Simulation summary

With r²SCAN, we obtain for phosphorus incorporated on the oxygen sublattice in ilmenite NiTiO₃ (1 out of 24) (remark: not the ground state) a lattice constant a of 5.076 Å, a lattice constant c of 13.90 Å, a mean distance from the doped site to its 4 nearest neighbours of 2.251 Å and a change in volume per atom of 3.068 %.

With r²SCAN, we obtain for an atomically thin sheet of cobalt chloride (CoCl₃) a lattice constant a of 5.758 Å and a height between the outermost atoms of 2.530 Å.